{"formula": "PbNi4O8", "sg": "P-1", "xc": "r²SCAN", "volume of the unit cell (13 atoms) [Å³]": 164.2, "volume per atom [Å³]": 12.63}
{"formula": "LiNi2MnO4", "sg": "Cmmm", "xc": "r2SCAN+U", "volume of the unit cell [Å³]": 145.8, "number of formula units Z": 2}
{"formula": "A15 Nb3Ir", "xc": "LDA", "volume of the unit cell [Å³]": 131.2, "number of formula units Z": 2}
{"formula": "tantalum dinitride", "sg": "P2_1/c", "xc": "r²SCAN", "volume of the unit cell (12 atoms) [Å³]": 120.7, "volume per atom [Å³]": 10.06}
{"formula": "MgNiBr4", "sg": "R-3m", "xc": "r2SCAN+rVV10", "volume of the unit cell (hexagonal axes, 18 atoms) [Å³]": 446.9, "volume per atom [Å³]": 24.83}
{"formula": "stannite-type CuZn2InS4", "xc": "r²SCAN", "volume of the unit cell (Z = 2) [Å³]": 325.9}
{"formula": "LuIrSi3", "sg": "I4mm", "xc": "PBEsol+U", "volume of the unit cell [Å³]": 164.8, "number of formula units Z": 2}
{"formula": "ordered KLiSe0.25S0.25Te0.5", "sg": "I4mm", "xc": "PBEsol", "volume of the unit cell [Å³]": 617.2, "number of atoms in the cell": 24}
{"formula": "WSi", "sg": "P-6m2", "xc": "optB88-vdW", "volume of the unit cell [Å³]": 30.39, "number of formula units Z": 1}
{"formula": "tungsten hexachloride", "sg": "P-31m", "xc": "PET-OMat-S+D3(BJ) (machine-learned potential)", "volume of the unit cell (7 atoms) [Å³]": 181.4, "volume per atom [Å³]": 25.92}
{"formula": "GeTa4C4Sn", "sg": "I-4", "xc": "r²SCAN", "volume of the unit cell [Å³]": 322.5, "number of formula units Z": 2}
{"formula": "NaLiS", "sg": "P4_2/mmc", "xc": "r²SCAN", "volume of the unit cell (Z = 2) [Å³]": 117.2}
{"formula": "ordered Mg0.5Zn0.5", "sg": "Pmma", "xc": "CHGNet 0.3.0 (machine-learned potential)", "volume of the unit cell [Å³]": 72.11, "number of atoms in the cell": 4}
{"formula": "Ga6NP3Sb2", "sg": "P3m1", "xc": "r²SCAN", "volume of the unit cell (Z = 1) [Å³]": 256.8}
{"formula": "C10H12As2O8S2", "sg": "P-1", "xc": "SevenNet-0+D3(BJ) (machine-learned potential)", "volume of the unit cell (34 atoms) [Å³]": 358.9}
{"formula": "Zr3TiNb4O12N4", "sg": "Cm", "xc": "HSE06", "volume of the unit cell [Å³]": 629.8, "number of atoms in the cell": 48, "volume per atom [Å³]": 13.12}
{"formula": "InGa2P2As", "sg": "P3m1", "xc": "PBEsol", "volume of the unit cell [Å³]": 135.8, "number of atoms in the cell": 6, "volume per atom [Å³]": 22.64}
{"formula": "Ti2InC", "sg": "P63/mmc", "xc": "r2SCAN, at 300 K with vibrations", "volume of the unit cell (Z = 2) [Å³]": 121.2}
{"formula": "Pt2ZrF8", "sg": "I422", "xc": "r²SCAN", "volume of the unit cell (22 atoms) [Å³]": 299.6, "volume per atom [Å³]": 13.62}
{"formula": "LiSr4Ta3O12", "sg": "Im-3m", "xc": "HSE06", "volume of the unit cell (40 atoms) [Å³]": 520.5}
{"formula": "TiTa2NiAl8", "sg": "Fmmm", "xc": "PBEsol", "volume of the unit cell [Å³]": 1460, "number of formula units Z": 8, "volume per atom [Å³]": 15.21}
{"formula": "Ba4Ti2MnO10", "sg": "I4/mmm", "xc": "PBE+U", "volume of the unit cell (Z = 2) [Å³]": 477.7, "volume per atom [Å³]": 14.05}
{"formula": "Cu2InBSe4", "sg": "I-4", "xc": "PET-OMAD-S (machine-learned potential)", "volume of the unit cell (Z = 2) [Å³]": 322.5}
{"formula": "phosphorus pentaselenide", "sg": "P2_1/c", "xc": "r2SCANh", "volume of the unit cell (28 atoms) [Å³]": 823.2, "volume per atom [Å³]": 29.40}